DFT results

Crystal  Symmetry  Theory  Result
Cs2Co2Mo3O12  P212121  r2SCAN+U  electron mass (along b) 13 m_e; electron mass (along a) 20 m_e
Tl3Tb2SbSe6  C2/m  r2SCAN+rVV10  electron mass (at 3° from [10−1]) 0.12 m_e; electron mass (at 3° from [101]) 0.40 m_e; electron mass (along b) 0.46 m_e
Pr3Al4AmO12  C2  r2SCAN  electron mass (at 6° from a) 4.4 m_e; electron mass (along b) 14 m_e; electron mass (at 6° from the normal to the ab plane) 24 m_e
C16H14N4O2  P-1  r2SCAN+rVV10  electron mass (at 6° from b) 10 m_e
antimony pentoxide  C2/c  r2SCAN  electron mass (normal to the bc plane) 0.25 m_e; electron mass (along b) 0.26 m_e; electron mass (along c) 0.29 m_e
Tl2LaTbSe4  P2/m  r2SCAN+rVV10  electron mass (at 2° from a) 0.48 m_e; electron mass (along b) 0.88 m_e; electron mass (at 2° from the normal to the ab plane) 3.9 m_e
Fr5ReO6  C2/m  r2SCAN  electron mass (at 8° from c) 0.41 m_e; electron mass (across that direction) 0.43 m_e
ZnPtTeO6  P42nm  r2SCAN  electron mass (in the ab plane) 0.43 m_e; electron mass (along c) 0.73 m_e